First-principles data

compound & symmetry & case & method & remark & result \\
\hline
tetragonal AgCaFTe & P4/nmm & - & r²SCAN & - & percent change of axes for 1 percent of volume (a) 0.29; percent change of axes for 1 percent of volume (c) 0.42 \\
pyrite-type GeN2 & Pa-3 & (110) surface, 8.3 Å film & PET-OMat-S (machine-learned potential) & - & surface energy 1.97 J/m2 \\
Ca3MgZn4 & P4/mmm & - & r²SCAN & - & reflectance (450 nm) 65 %; reflectance (550 nm) 60 %; reflectance (633 nm) 66 %; reflectance (650 nm) 66 % \\
amorphous O-Ta (28.6 at.% Ta, balance O) & - & point defect S_O, site-mean value, εF = 0 at VBM, with orthorhombic S₈ and molecular O₂ as reservoirs & r²SCAN & the same calculation in HSE06 failed its lab check; a learned potential made the glass & formation energy (charge +2) 0.27 eV; formation energy (charge +1) 2.14 eV; formation energy (charge 0) 3.31 eV; formation energy (charge -1) 6.97 eV \\